Simulation summary

When Cu in dilute solid solution in hexagonal titanium monosulfide (P-6m2) is calculated with r²SCAN (remark: it replaces Ti; with a chemical potential of -1.56 eV for the replaced atom), the heat of solution with respect to the pure elemental solute is 2.03 eV.
We ran r2SCAN+rVV10 on triclinic C20H36NiS8 (P-1) and found that its slope of E_g versus pressure is -137 meV/GPa, its calculated band-gap deformation potential dE_g/d ln V is 1.22 eV, its calculated derivative of the smallest direct gap with respect to ln V is 0.37 eV and its hydrostatic bulk modulus is 8.9 GPa.
When the (101) orthorhombic YCuS2 surface (Pnma) (S termination above Cu, from the bulk band edges) is calculated with HSE06, the CBM depth below vacuum is 3.47 eV.
We ran MS1 on Zr substituting for Nb in Ti4NbAl11 (P4mm) (1 in 4) (remark: doubtful: it includes the strain energy of another functional's geometry) and found that its substitutional energy is 0.05 eV.